formula	symmetry	system	theory	result
Cu6TaNbS8	P-4m2	electrons	HSE06 with spin–orbit coupling	Seebeck coefficient at 900 K and a carrier concentration of 1e+18 cm⁻³ -730 μV/K; Seebeck coefficient at 900 K and a carrier concentration of 1e+19 cm⁻³ -531 μV/K; Seebeck coefficient at 900 K and a carrier concentration of 1e+20 cm⁻³ -335 μV/K; Seebeck coefficient at 900 K and a carrier concentration of 1e+21 cm⁻³ -145 μV/K
SrAl4Sb2O12	I4/m	electrons	r²SCAN with spin–orbit coupling	Seebeck coefficient at 900 K and a carrier concentration of 1e+18 cm⁻³ -533 μV/K; Seebeck coefficient at 900 K and a carrier concentration of 1e+19 cm⁻³ -337 μV/K; Seebeck coefficient at 900 K and a carrier concentration of 1e+20 cm⁻³ -156 μV/K